Computed values

Q: What does r2SCAN + SOC give for electrons in Cu2CdGeTeS3 (space group Cm) (remark: The undoped crystal's own electrons and holes change the coefficient by 10 μV/K or more up to 10¹⁸ per cm³ at 600 K and up to 10¹⁹ at 900 K, and the second set's often at heavier doping and lower temperature too. Those values hang on the gap, and on giving electrons and holes the same relaxation time. r2SCAN usually makes a gap too narrow. HSE06 gives these bands a gap of 1.17 eV)?
A: The Seebeck coefficient at 600 K (doping 1e+18 per cm³) is -322 μV/K, the Seebeck coefficient at 600 K (doping 1e+19 per cm³) is -165 μV/K and the Seebeck coefficient at 600 K (doping 1e+20 per cm³) is -92 μV/K.

Task: estimate the DFT (r2SCAN) result for Zn2Co4Mn2C (space group I4/mmm).
Answer: field gradient Vzz (Mn) -6.09 ×10²¹ V/m², field gradient's asymmetry (Mn) 0.00, quadrupole coupling size (Mn) 48.6 MHz, highest NQR line (Mn) 14.6 MHz, field gradient Vzz (Co) -4.94 ×10²¹ V/m² and field gradient's asymmetry (Co) 0.61

Task: estimate the r2SCAN+rVV10 result for AuCs2H2 (space group Cmce).
Answer: barrier to sliding 0.76 meV/Å² and barrier to sliding, at the harder gap if there are two 0.76 meV/Å²

Q: What does DFT (r2SCAN) give for CdZn2BeS4 (space group P-42m)?
A: The density is 4.055 g/cm³, the mean distance to the nearest neighbour is 2.246 Å, the lattice constant a is 5.414 Å, the lattice constant c is 5.314 Å, the mean distance from Cd to its 4 nearest neighbours is 2.491 Å and the mean distance from Zn to its 4 nearest neighbours is 2.349 Å.

Q: What does DFT (r2SCAN) give for Mn3Mo3N (space group Fd-3m)?
A: The magnetisation is 0.32 T and the spin polarisation at Fermi level is 20 %.

Q: What does DFT (r2SCAN) give for BaCu6P4 (space group I4/mmm)?
A: The mean Bader charge (Ba) is 1.35 e, the mean Bader charge (Cu) is 0.31 e and the mean Bader charge (P) is -0.81 e.

Q: What does r2SCAN+rVV10 with HSE06 band edges give for tetragonal CuGaSe2(110) covered by tetragonal Pb2ZrTiO6(100) [perovskite (110)]?
A: The valence offset (film less substrate) is -2.06 eV.

Task: estimate the hybrid DFT (HSE06) result for Ni4Pt3Co (space group C2/m).
Answer: density of states within about 0.2 eV of the Fermi level 0.336 states/eV per atom, spin polarisation near the Fermi level -27.70 % and largest spin moment on one atom 2.238 μB

Task: estimate the r2SCAN+rVV10 result for Sc5SiTe4 (space group I4/m).
Answer: formation energy -1.25 eV per atom

Q: What does a dielectric-dependent hybrid + SOC give for Ba0.5Sr0.5ZrO3/PbHfO3 on PbHfO3(001)?
A: The hole barrier from the first layer into the second is -1.119 eV, the calculated first layer's gap is 5.488 eV and the calculated second layer's gap is 3.484 eV.

Task: estimate the a dielectric-dependent hybrid + SOC result for SrxCa1−xTiO3 (x = 0.5)/NaSbO3, strained to NaSbO3 (001).
Answer: hole barrier from the first layer into the second 1.212 eV, calculated first layer's gap 3.657 eV and calculated second layer's gap 3.815 eV

Q: What does r2SCAN on a learned potential's paths give for migration of the Ba vacancy in Zn6PtIrBa2 (space group Fm-3m) (path: the easiest)?
A: The migration barrier is 0.93 eV.

Task: estimate the DFT (r2SCAN) result for Zn3RuY10 (space group P63/mmc).
Answer: calculated band gap 0.00 eV

Q: What does DFT (r2SCAN) give for AlTiCu2 (space group P63/mmc)?
A: The mean interband ε2 from 800 to 2500 nm is 23.

Q: What does r2SCAN+rVV10 give for TlLiHPO3 (space group C2)?
A: The field gradient Vzz (H) is 1.64 ×10²¹ V/m², the field gradient's asymmetry (H) is 0.01, the quadrupole coupling size (H) is 0.113 MHz, the highest NQR line (H) is 0.085 MHz, the field gradient Vzz (P) is 0.45 ×10²¹ V/m² and the field gradient's asymmetry (P) is 0.37.

Q: What does DFT (r2SCAN) give for Cs3TeF8 (space group I-42m)?
A: The electron density of states mass is 6.2 m_e, the effective density of conduction states at 300 K is 3.9e+20 per cm³, the distance to the next conduction band of its spin is 4.30 eV, the hole mass is 12 m_e, the hole density of states mass is 12 m_e and the effective density of valence states at 300 K is 1.1e+21 per cm³.

Task: estimate the r2SCAN + SOC result for RbCdInBr6 (space group P312).
Answer: r2SCAN gap with the coupling 3.13 eV

Q: What does DFT (r2SCAN) give for Sn5La2 (space group Cmmm)?
A: The shear modulus is 32.2 GPa, the Young's modulus is 80.8 GPa, the Poisson ratio is 0.26, the density is 7.25 g/cm³, the hydrostatic bulk modulus is 54.2 GPa and the universal anisotropy index is 0.60.

Task: estimate the DFT (r2SCAN) result for PtPrSi(1 1 2) surface (space group I41md).
Answer: surface energy 1.19 J/m²

Q: What does r2SCAN shifted to the HSE06 gap + SOC give for Bi2BaNa4 (space group R-3m)?
A: The refractive index at long wavelengths is 3.64, the electronic permittivity is 13.3, the refractive index at 589 nm is 3.14, the birefringence at long wavelengths is 0.059, the birefringence at 589 nm is 0.036 and the onset of direct absorption at 1 per μm is 0.38 eV.

Task: estimate the hybrid DFT (HSE06) result for SrPdF4 (space group I4/mcm).
Answer: calculated least direct gap 3.61 eV

Task: estimate the hybrid DFT (HSE06) result for IrNi2S4 (space group Imma).
Answer: sizes of the largest moments within atomic spheres (Ni) 1.34 μB, sizes of the largest moments within atomic spheres (Ir) 0.17 μB and sizes of the largest moments within atomic spheres (S) 0.12 μB

Q: What does PBE0 give for Al2SiTe (space group I-42d) (+2.25% shear strain between [001] and [100])?
A: The lowest optical phonon at the zone centre (negative if imaginary) is 80.52 cm⁻¹.

Q: What does r2SCAN + SOC give for Al5P3Se3 (space group Pmm2)?
A: The undoped Seebeck coefficient with scattering by density of states (600 K) is -926 μV/K and the undoped Seebeck coefficient with scattering by density of states (900 K) is -590 μV/K.